DFT results

r2SCAN+rVV10 run on Mo(110) bonded to SnO₂(110) (remark: this method failed a lab check: a work of adhesion's change between two substrates) finished: work of separation W_sep = 2.64 J/m2, W_adh (upper limit 2 × metal surface energy) = 2.64 J/m2, wetting angle = 102 deg
r2SCAN+rVV10 run on Ba₆Bi₃O₂ (I4/mmm) finished: density = 6.17 g/cm3, decomposition energy ΔEd (compound minus competing phases) = 64 meV atom⁻¹, cohesive energy (E_coh) = 4.20 eV atom⁻¹, electronic density of states at the Fermi level N(EF) = 0.54 per eV per atom
DFT-r2SCAN run on K₃B₆O₁₀Cl (R3m) finished: B0 = 57 GPa
DFT-r2SCAN run on ordered Pt₂Sn₀.₅Si₀.₅ (R3̄m) finished: mean Bader charge on platinum atoms = -0.69 e, mean Bader charge on tin atoms = 0.99 e, mean Bader charge on silicon atoms = 1.78 e
r2SCAN + spin-orbit coupling run on C₁₄H₁₂CdN₈S₂ (P1̄), conduction-band electrons (remark: The electrons are so heavy that they may hop rather than move in bands, which the calculation assumes) finished: maximum PF/τ at 300 K = 5.5 ×10¹⁰ W/(m K² s), maximum PF/τ at 600 K = 6.1 ×10¹⁰ W/(m K² s), maximum PF/τ at 900 K = 5.2 ×10¹⁰ W/(m K² s)
DFT-r2SCAN run on NiPd₂Pt₂ (I4/mmm) finished: Re εr at 633 nm wavelength = -18, Im(ε) at 633 nm = 20
r2SCAN with HSE06 band edges run on CaLu₂O₄ (Pnma), Zr_Lu defect, site 4c at 0.08 0.25 0.89 (remark: further charges may be stable) finished: zero-phonon transition energy for hole capture by the q = 0 defect = 4.73 eV, Franck-Condon shift dFC for capture of a hole by a center of charge 0 = 1.03 eV, average vibrational quantum for hole capture by a center of charge 0 = 65 meV, Huang–Rhys factor S (lower bound, hole capture, q = 0) = 15.9, classical barrier for nonradiative hole capture in charge state 0 = 3.30 eV, peak photon energy emitted if hole capture by the 0 charge state is radiative = 3.69 eV
DFT-r2SCAN run on TmFePd₆ (P4/mmm) finished: modulus of rigidity (G) = 63 GPa, modulus of elasticity in tension = 167 GPa